Compound; Space group; Theory; Remark; Result
Ti3CuO; Cmcm; r²SCAN; -; total magnetic moment per formula unit 0.00 μB
Cu3Co3O8; P-4m2; r²SCAN; -; net magnetic moment 0.00 μB/formula unit
CsRb2NpF6; C2/m; r²SCAN; -; total spin moment per formula unit 4.0 μB
Zr2Ru3Si; P6_3/mmc; PBEsol; -; net magnetic moment per formula unit 0.00 μB
Sr20BiAu7O32; I-42m; r2SCANh; -; magnetic moment 0.00 μB per formula unit
CdZn3Te4; P-43m; HSEsol; -; total magnetic moment 0.00 μB/formula unit
Ca2CoPtN; P4/mmm; r²SCAN; -; total magnetic moment per formula unit 0.00 μB
Fe3In; Pm-3n; LDA; another spin order may be lower; total spin moment per formula unit 7.04 μB
Na3Cu7S7; R3m; PBEsol; -; total magnetic moment 0.00 μB per formula unit
AgNi2TeO6; P1; r2SCAN+U; -; magnetic moment per formula unit 1.0 μB
D022 NbPd3; I4/mmm; PBE; -; total spin moment per formula unit 0.00 μB
Hf2TaNbTi4O16; Imm2; PBE; another spin order may be lower; total magnetic moment 1.97 μB/formula unit
Li2PtIn; F-43m; r²SCAN; -; total magnetic moment per formula unit 0.00 μB
Li2MgSiTe2Se2; P1; r2SCAN+rVV10; -; magnetic moment 0.00 μB/formula unit
HfZr7Mo4O16(PO4)8; P1; HSE06; -; magnetic moment 0.00 μB per formula unit
Ba2NiB6O12; R-3; PBEsol; another spin order may be lower; magnetic moment per formula unit 2.00 μB
Zr3Pt2CuInSn2; Imm2; r²SCAN; -; magnetic moment 0.00 μB/formula unit
SrWN3; P1; HSE06; -; total spin moment 0.00 μB per formula unit
GdNi2Sn2; P4/nmm; r²SCAN; -; total magnetic moment 0.00 μB per formula unit
BiCrO3; Pnma; r²SCAN; -; net magnetic moment per formula unit 0.00 μB
Tl2Ni3F8; R-3m; r2SCAN+U; the magnetic order is undecided; magnetic moment 6.00 μB per formula unit
RbK3V2F12; P-4m2; r²SCAN; another spin order may be lower; magnetic moment 2.00 μB/formula unit
Na3Ca2NbO6; Fddd; r²SCAN; -; total magnetic moment per formula unit 0.00 μB
Sr2CuP2O8; C2/m; r2SCAN+D3(BJ)-ATM; not the ground state; total magnetic moment per formula unit 1.00 μB
Sr7Tc9O27; P-31m; r²SCAN; -; total magnetic moment 0.00 μB per formula unit
CsNaCrF6; Imma; r²SCAN; -; total magnetic moment 0.00 μB/formula unit
K2CrPu3O12; Cm; r2SCAN+U; -; net moment per formula unit 8.00 μB
La2MgSnTe6; P2_1/c; r2SCAN+rVV10; -; net magnetic moment 0.00 μB/formula unit
Li3Mo15Se19; P21/m; r²SCAN; -; magnetic moment per formula unit 0.00 μB
NH4Fe(SO4)2·2H2O; P1; r2SCAN+U+rVV10; -; net magnetic moment 5.00 μB/formula unit
Cd2TiO4; P4_322; r²SCAN; -; total magnetic moment 0.00 μB/formula unit
NbCoPtSi3; Pmc2_1; PBE; -; total spin moment 0.00 μB/formula unit